Computed values

In4Ti5 (I4/mmm, no. 139); PET-OMat-S (machine-learned potential); volume 19.4 Å³ per atom
Ge4Ni2Ru5 (P3m1, no. 156); GGA-PBEsol; volume 13.7 Å³ per atom